Calculated properties

compound	symmetry	functional	V/N [Å³/atom]
MnPd4Cu3	P4/mmm	r²SCAN	13.6